DFT results

| Compound | Space group | Case | Theory | Result |
|---|---|---|---|---|
| DySnO3Cl | C2/m | - | a learned potential, harmonic, at constant volume, without any electrons' part, on a structure that the potential relaxed and DFT didn't | harmonic phonon heat capacity at 298 K calculated with a machine-learned potential 120.0 J/(mol K) |
| calcium lanthanum zinc silicide (CaLa2Zn4Si4) | Immm | - | r²SCAN | E_hull 19 meV per atom; cohesive energy 3.70 eV per atom; electronic DOS g(E_F) 0.42 per eV per atom; unrenormalised electronic heat capacity coefficient 10.8 mJ/(mol K²); D_calc 5.17 g/cc |
| TiW7 | P4/mmm | - | r²SCAN | E_hull 0.0 meV per atom; cohesive energy 7.62 eV per atom; electronic DOS g(E_F) 0.35 per eV per atom; unrenormalised electronic heat capacity coefficient 6.64 mJ/(mol K²); D_calc 17.5 g/cc; formation enthalpy with spin-orbit coupling -0.056 eV per atom |
| MgMnTeO6 | P312 | - | r2SCAN+U | phonon entropy at 50 K 4.5 J/(mol K); phonon entropy at 100 K 23.4 J/(mol K); phonon entropy at 200 K 78.3 J/(mol K); phonon entropy at 298 K 133.2 J/(mol K); phonon entropy at 600 K 261.0 J/(mol K); phonon entropy at 1000 K 369.0 J/(mol K) |
| Fe-Ga compound Fe8Ga | I4/mmm | - | r²SCAN | E_hull 18 meV per atom; cohesive energy 4.50 eV per atom; electronic DOS g(E_F) 0.54 per eV per atom; unrenormalised electronic heat capacity coefficient 11.52 mJ/(mol K²); D_calc 7.96 g/cc |
| lanthanum gadolinium oxide (La15GdO24) | C2 | - | r²SCAN | phonon entropy at 50 K 76 J/(mol K); phonon entropy at 100 K 280 J/(mol K); phonon entropy at 200 K 692 J/(mol K); phonon entropy at 298 K 1012 J/(mol K); phonon entropy at 600 K 1656 J/(mol K); phonon entropy at 1000 K 2156 J/(mol K) |
| Ca-Mg-Ni compound CaMg9Ni3 | C2/m | - | r²SCAN | E_hull 66 meV per atom; cohesive energy 2.47 eV per atom; electronic DOS g(E_F) 0.49 per eV per atom; unrenormalised electronic heat capacity coefficient 15.1 mJ/(mol K²); D_calc 2.90 g/cc |
| barium platinum arsenide (BaPt4As6) | C2/c | - | r²SCAN | phonon entropy at 50 K 38 J/(mol K); phonon entropy at 100 K 125 J/(mol K); phonon entropy at 200 K 272 J/(mol K); phonon entropy at 298 K 371 J/(mol K); phonon entropy at 600 K 557 J/(mol K); phonon entropy at 1000 K 695 J/(mol K) |
| DySCl | P21/c | - | r²SCAN | heat capacity at constant volume (50 K) 22.5 J/(mol K); heat capacity at constant volume (100 K) 46.2 J/(mol K); heat capacity at constant volume (200 K) 64.5 J/(mol K); heat capacity at constant volume (298 K) 69.9 J/(mol K); heat capacity at constant volume (600 K) 73.5 J/(mol K); heat capacity at constant volume (1000 K) 74.4 J/(mol K) |
| Co4Au5 | I4/mmm | - | PBEsol+DMFT | electronic specific heat coefficient 166.41 mJ/(mol K²) |
| Y2Sn3Sb | Amm2 | element: Sn | r2SCAN+rVV10, harmonic, at constant volume | molar heat capacity at constant volume at 298 K (harmonic, r²SCAN) 145.2 J/(mol K) |
| Ba3RhIn3 | C2/m | - | r²SCAN | E_hull 34 meV per atom; cohesive energy 3.19 eV per atom; electronic DOS g(E_F) 0.58 per eV per atom; unrenormalised electronic heat capacity coefficient 9.52 mJ/(mol K²); D_calc 5.89 g/cc |
| potassium tin bromide (KSn2Br5) | I4/mcm | - | r2SCAN+rVV10 | heat capacity at constant volume (50 K) 124.8 J/(mol K); heat capacity at constant volume (100 K) 173.6 J/(mol K); heat capacity at constant volume (200 K) 192.0 J/(mol K); heat capacity at constant volume (298 K) 196.0 J/(mol K); heat capacity at constant volume (600 K) 198.4 J/(mol K); heat capacity at constant volume (1000 K) 199.2 J/(mol K) |
| Hf-Pd-Pt compound HfPdPt | I4mm | - | r²SCAN | E_hull 66 meV per atom; cohesive energy 6.38 eV per atom; electronic DOS g(E_F) 0.53 per eV per atom; unrenormalised electronic heat capacity coefficient 3.75 mJ/(mol K²); D_calc 15.63 g/cc; formation enthalpy with spin-orbit coupling -0.980 eV per atom |
| brannerite-type CdV2O6 | - | - | r²SCAN | heat capacity at constant volume (50 K) 26.1 J/(mol K); heat capacity at constant volume (100 K) 70.2 J/(mol K); heat capacity at constant volume (200 K) 131.4 J/(mol K); heat capacity at constant volume (298 K) 165.6 J/(mol K); heat capacity at constant volume (600 K) 204.3 J/(mol K); heat capacity at constant volume (1000 K) 216.9 J/(mol K) |
| barium strontium germanide (BaSrGe3) | Cmmm | - | r²SCAN | E_hull 91 meV per atom; cohesive energy 3.67 eV per atom; electronic DOS g(E_F) 0.23 per eV per atom; unrenormalised electronic heat capacity coefficient 2.65 mJ/(mol K²); D_calc 4.74 g/cc |
| Mg3Pd2PtGa3 | P-62m | - | r²SCAN | E_hull 37 meV per atom; cohesive energy 3.68 eV per atom; electronic DOS g(E_F) 0.26 per eV per atom; unrenormalised electronic heat capacity coefficient 5.58 mJ/(mol K²); D_calc 7.53 g/cc; formation enthalpy with spin-orbit coupling -0.616 eV per atom |
| hafnium nickel silicide (HfNi2Si2) | I4/mmm | uniaxially strained by -0.75% along [100] | PBEsol+DMFT | electronic specific heat coefficient 5.690 mJ/(mol K²) |
| Ta-V-Mo compound TaVMo3 | Cmcm | - | r²SCAN | E_hull 50 meV per atom; cohesive energy 6.02 eV per atom; electronic DOS g(E_F) 0.53 per eV per atom; unrenormalised electronic heat capacity coefficient 6.25 mJ/(mol K²); D_calc 11.11 g/cc; formation enthalpy with spin-orbit coupling -0.120 eV per atom |
| Ca-Au-Ga compound Ca2AuGa5 | Cmcm | - | r²SCAN | E_hull 29 meV per atom; cohesive energy 3.27 eV per atom; electronic DOS g(E_F) 0.32 per eV per atom; unrenormalised electronic heat capacity coefficient 6.08 mJ/(mol K²); D_calc 6.39 g/cc; formation enthalpy with spin-orbit coupling -0.553 eV per atom |
| La-Co-Pt compound La8Co3Pt2 | C2/m | - | r²SCAN | E_hull 139 meV per atom; cohesive energy 4.71 eV per atom; electronic DOS g(E_F) 0.70 per eV per atom; unrenormalised electronic heat capacity coefficient 21.6 mJ/(mol K²); D_calc 7.13 g/cc; formation enthalpy with spin-orbit coupling -0.313 eV per atom |
| Ni-Cu-Au compound NiCu3Au2 | Cmmm | - | r²SCAN | E_hull 55 meV per atom; cohesive energy 3.85 eV per atom; electronic DOS g(E_F) 0.32 per eV per atom; unrenormalised electronic heat capacity coefficient 4.56 mJ/(mol K²); D_calc 13.34 g/cc; formation enthalpy with spin-orbit coupling 0.001 eV per atom |
| Ca3Mg7Ga4 | C2/m | - | r²SCAN | E_hull 2 meV per atom; cohesive energy 2.41 eV per atom; electronic DOS g(E_F) 0.42 per eV per atom; unrenormalised electronic heat capacity coefficient 13.7 mJ/(mol K²); D_calc 2.90 g/cc |
| yttrium iridium silicide (YIr3Si2) | P6/mmm | - | r²SCAN | E_hull 68 meV per atom; cohesive energy 6.81 eV per atom; electronic DOS g(E_F) 0.30 per eV per atom; unrenormalised electronic heat capacity coefficient 4.20 mJ/(mol K²); D_calc 12.39 g/cc; formation enthalpy with spin-orbit coupling -0.982 eV per atom |